We ran r²SCAN on Be₂GeSi₅As₄ [Cm, no. 8] and found that its volume of the unit cell is 469.7 Å³ and its number of formula units Z is 2.